DFT results

AMSET, without screening, in r²SCAN with spin-orbit coupling predicts that In2S3 (diindium trisulfide) (space group Fddd) (temperature: 300, carriers: electrons, doping: 19) has a μe (AMSET, 300 K) of 22 cm²/(V s), an AMSET thermopower at n = 10¹⁹ cm⁻³ and T = 300 K of -309 μV K⁻¹ and an AMSET-calculated power factor (PF) at room temperature, maximised over electron concentration of 5.0 μW/(cm K²). Experimentally, In2S3 (I41/amd) has an electron mobility of 17.6 cm²/(V s).